tetragonal VMo2O6 in P42/mnm was studied in r2SCAN+U, where its average V Bader charge equals 2.18 e, its average Mo Bader charge equals 2.42 e and its average O Bader charge equals -1.17 e.
Within r2SCAN+rVV10, rhombohedral ZnSn2Bi in R3m is found to have a R at λ = 450 nm of 76 %, a R at λ = 550 nm of 71 %, a R at λ = 633 nm of 77 % and a R at λ = 650 nm of 78 %.
Interstitial hydrogen in kesterite-type Cu2ZnSiSe4 was studied in r2SCAN, against HSE06's band edges, where its defect donor level below the conduction band edge equals 1.04 eV, its trap depth of the deepest defect level, relative to the nearest band edge equals 0.89 eV, its acceptor level above the VBM equals 0.89 eV and its defect formation energy of interstitial hydrogen in the +1 charge state for EF at the top of the valence band equals 1.08 eV.
The vacancy–oxygen complex (v_Ga–O_As) in GaAs was studied in r2SCAN (remark: v_Ga can rearrange into a lower defect), where its binding energy of the complex ((O_As–v_Ga)[0] formed from O_As[+] + v_Ga[-], positive means attraction) equals 1.50 eV, its binding energy of the complex ((O_As–v_Ga)[-] formed from O_As[+] + v_Ga[2-], positive means attraction) equals 1.75 eV and its binding energy of the complex ((O_As–v_Ga)[2-] formed from O_As[+] + v_Ga[3-], positive means attraction) equals 1.96 eV.
Within r2SCAN, tetragonal Sr2CuAu4Sn3 in P-4m2 is found to have a L* of 82, an a* value of -6, a CIELAB b* of 2 and a CIELAB chroma C* of 6.
Within r2SCAN, hexagonal Li2O2 in P-6m2 is found to have a F_vib(50 K) of 75 meV per atom, a F_vib(100 K) of 74 meV per atom, a F_vib(200 K) of 68 meV per atom, a F_vib(298 K) of 56 meV per atom, a F_vib(600 K) of -17 meV per atom and a F_vib(1000 K) of -167 meV per atom.
Within r2SCAN, tetragonal Ti3Se in I-4 is found to have a Re εr at 633 nm wavelength of -0.59 and an imaginary relative permittivity (2nk) at 633 nm of 24.
Within r2SCAN+U, 6H-Ba3NiRu2O9 (T/K = 300) is found to have a third-order force as a percentage of the second-order force for classical thermal displacements of 17, a four-phonon scattering as a percentage of all scattering of heat-carrying phonons of 7 and a percentage of lattice thermal conductivity from wave-like tunnelling of 9.
Within r2SCAN, the (110) face of monoclinic W5Ag2 in C2/m (8.7 Å thick film) is found to have a near-Fermi-level density of states (DOS, window half-width ≈ 0.2 eV) of 0.678 states/eV per atom.
monoclinic BaP2 in P21/c was studied in r2SCAN+SOC (remark: The undoped crystal's own electrons and holes change the coefficient by 10 μV/K or more up to 10¹⁸ per cm³ at 600 K and up to 10¹⁹ at 900 K, and the second set's often at heavier doping and lower temperature too. Those values hang on the gap, and on giving electrons and holes the same relaxation time. r2SCAN usually makes a gap too narrow. HSE06 gives these bands a gap of 1.12 eV), where its intrinsic carrier density at 600 K equals 5.2e+16 cm^-3 and its intrinsic carrier density at 900 K equals 1.3e+18 cm^-3.
Within PBEsol, hexagonal Zr2NS in P63/mmc (cell parameters taken from Zr2CS) is found to have a computed energy gap of 0.0 eV.
Within r2SCAN, LaNi3CuZn in P2/m is found to have a dNN(Ni–Ni) of 2.45 Å, a NN Ni–Zn separation of 2.49 Å, a NN Ni–Cu separation of 2.51 Å and a NN La–Ni separation of 2.86 Å.
Within a dielectric-dependent hybrid+SOC, β-AlIn0.25Ga0.75O3/β-Al0.75Ga1.25O3 on β-Ga2O3(010) (remark: this method failed a lab check: barrier for holes) is found to have an Ev(β-AlIn0.25Ga0.75O3) - Ev(β-Al0.75Ga1.25O3) of -0.093 eV.
Tl4S3 in Pnma was studied in the study of doping limits (r2SCAN, against HSE06's band edges), where its p-type pinning level E_pin − E_VBM equals 0.04 eV.
orthorhombic Sr2Pd3Sb3 in Immm was studied in r2SCAN+rVV10, where its ρλ figure of merit along the worst transport axis equals 43.6 ×10⁻¹⁶ Ω m².
Within r2SCAN+D4, CaAgCl3 in P-31m is found to have a computed minimum direct band gap of 3.817 eV.